copper indium bismuth selenide CuIn2BiSe2 [I-4m2, tetragonal] | DFT-LDA | unit-cell volume: 326.5 Å³ | number of formula units Z: 2
ZnSi4C4 [P-3m1, trigonal] | r2SCAN meta-GGA | unit-cell volume (Z = 1): 103.8 Å³
RbF·H2O [Pnma] | r2SCAN meta-GGA | volume of the conventional unit cell (20 atoms): 276.2 Å³
LuAsS4 [I4_1/amd, tetragonal] | DFT (PBEsol) | unit cell volume: 558.0 Å³ | number of formula units Z: 4 | volume per atom: 23.25 Å³
hexagonal CuSe | MACE-MPA-0 (machine-learned potential) | unit cell volume (Z = 6): 247.0 Å³ | volume per atom: 20.58 Å³
vanadium iridium germanide V6IrGe [Pm-3, cubic] | HSE06 hybrid DFT | volume of the conventional unit cell: 105.4 Å³ | number of formula units Z: 1 | volume per atom: 13.18 Å³
Zn3SSeTe [Imm2, orthorhombic] | Stillinger-Weber (force field) | unit cell volume: 286.1 Å³ | number of formula units Z: 2
Ba9Sb2Te6 [R-3, rhombohedral] | r2SCAN+rVV10 | cell volume V (hexagonal axes): 2370 Å³ | number of formula units Z: 3
Ba2SrHfTi2O9 [Cmmm] | r2SCAN meta-GGA | volume of the conventional unit cell (Z = 2): 393.0 Å³
La2YGa3N6 [C2] | r2SCAN meta-GGA | cell volume V (Z = 2): 353.4 Å³
hafnium zirconium niobium oxide Hf2ZrNbO8 [Pmm2, orthorhombic] | DFT-LDA | cell volume V: 125.7 Å³ | number of atoms in the cell: 12
CoNiGeSi [P21/m] | DFT (PBEsol) | cell volume V: 98.01 Å³ | number of formula units Z: 2 | volume per atom: 12.25 Å³
LiBH4 [Fdd2, orthorhombic] | HSE06 hybrid DFT | unit cell volume (48 atoms): 450.2 Å³ | volume per atom: 9.380 Å³
MgZnGe2P4 [I-4] | HSE06 hybrid DFT | unit cell volume (16 atoms): 337.1 Å³ | volume per atom: 21.07 Å³
CuAgGeO3 [Pmm2, orthorhombic] | MACE-MPA-0 (machine-learned potential) | unit-cell volume: 160.9 Å³ | number of atoms in the cell: 12
lanthanum chloride LaCl3 [Fm-3m, cubic] | DFT (PBE) | volume of the conventional unit cell: 367.6 Å³ | number of atoms in the cell: 16 | volume per atom: 22.98 Å³
Y-Pt-In compound YPt2In [Fm-3m, cubic] | SevenNet-0 (machine-learned potential) | unit cell volume: 316.4 Å³ | number of atoms in the cell: 16
Al5P2As3 [C2] | PET-MAD-S 1.6 (machine-learned potential) | unit cell volume: 438.7 Å³ | number of atoms in the cell: 20
potassium rhodium zinc arsenide KRh4Zn2As2 [P4/mmm, tetragonal] | r2SCAN meta-GGA | unit-cell volume (Z = 1): 159.0 Å³
hexagonal Li3Sb [P63/mmc] | PET-MAD-S 1.6 (machine-learned potential) | cell volume (8 atoms): 157.0 Å³
GeSiC2 [P-6m2, hexagonal] | r2SCAN+D3(BJ) | unit-cell volume: 59.94 Å³ | number of formula units Z: 1 | volume per atom: 14.98 Å³
Ti-Ni-Bi compound Ti3Ni4Bi4 [I-42m, tetragonal] | r2SCAN meta-GGA | unit-cell volume (22 atoms): 431.0 Å³
K11In(PO4)4 [P1, triclinic] | r2SCAN+rVV10 | volume of the unit cell (32 atoms): 511.7 Å³ | volume per atom: 15.99 Å³
InGaAl2BP5 [Cm, monoclinic] | DFT (PBEsol) | volume of the unit cell (20 atoms): 383.7 Å³
CsCO [I4/mmm, tetragonal] | r2SCAN meta-GGA | volume of the conventional unit cell (Z = 4): 259.0 Å³ | volume per atom: 21.59 Å³
palladium arsenide Pd2As [Fm-3m, cubic] | r2SCAN meta-GGA | volume of the conventional unit cell: 202.7 Å³ | number of formula units Z: 4
potassium palladium carbide K2PdC2 [P-3m1, trigonal] | rSCAN | volume of the unit cell: 119.1 Å³ | number of atoms in the cell: 5 | volume per atom: 23.81 Å³
rhombohedral Sb2Te3 [R-3m, rhombohedral] | r2SCAN0 | volume of the conventional unit cell (hexagonal axes, 15 atoms): 508.6 Å³
CaPtCuGe2 [I-4m2] | r2SCAN meta-GGA | cell volume (10 atoms): 181.3 Å³
Mn2Ge3O8 [P4332] | r2SCAN+U | conventional cell volume: 589.7 Å³ | number of atoms in the cell: 52
potassium rubidium silver oxide KRb2Ag3O6 [P2/m, monoclinic] | DFT (PBEsol) | unit cell volume (Z = 1): 199.2 Å³
LiCa2PO [P4/mmm, tetragonal] | DFT-LDA | unit-cell volume (Z = 1): 81.63 Å³